1. intermetallic CoPt2Ni (P4/mmm, tetragonal): rVV10+SOC net magnetic moment per formula unit 3.02 μB